PET-OMAD-S (machine-learned potential) predicts that monoclinic YIn2ScN4 [Pm, #6] has a unit cell volume (Z = 1) of 125.1 Å³.
r²SCAN predicts that monoclinic ZnGe2S2Br2 [Pm, #6] has a volume of the conventional unit cell of 188.0 Å³ and a number of formula units Z of 1.